monoclinic NaMnPaN3 (C2/m, #12) was studied in r2SCAN, where its net moment equals 0.00 μB/atom.

Within r²SCAN+U+rVV10, monoclinic K2LiCu2Cl6 (C2/m, #12) is found to have a net moment of 0.09 μB/atom.

tetragonal LaCoNiSi2 (I-4m2, #119) was studied in r2SCAN, where its net moment equals 0.31 μB/atom.

tetragonal La6MnZnN2 (I4/mmm, #139) (+2.4% biaxial strain in the (110) plane) was studied in TM, where its net moment equals 0.39 μB/atom.

Within r²SCAN+D3, hexagonal Rb2Te2 (P-62m, #189) is found to have a net moment of 0.00 μB/atom.

trigonal RbLiIrCl6 (P-31c, #163) was studied in r2SCAN, where its net moment equals 0.11 μB/atom.

Within r²SCAN+rVV10, scheelite-type YAsO4 (I41/a) is found to have a net moment of 0.00 μB/atom.

Within r2SCAN, orthorhombic Zr6Au5In (Immm, #71) is found to have a net moment of 0.00 μB/atom.

Within r2SCAN, tetragonal Ti3Ge2 (P4/mbm, #127) is found to have a net moment of 0.00 μB/atom.

cubic WFe3 (Fm-3m, #225) was studied in r2SCAN, where its net moment equals 1.62 μB/atom.

arsenopyrite-type RuSbTe was studied in r²SCANh, where its net moment equals 0.00 μB/atom.

tetragonal MnCo2 (I4/mmm, #139) was studied in r2SCAN, where its net moment equals 2.37 μB/atom.